{"compound": "Rh(001) on a zircon-structured YPO₄(100) substrate", "method": "r²SCAN+rVV10", "remark": "this method failed a lab check: a work of adhesion's change between two substrates", "separation work [J/m2]": 1.00, "work of adhesion (limited to the metal's work of cohesion) [J/m2]": 1.00, "equilibrium wetting angle θeq [deg]": 132}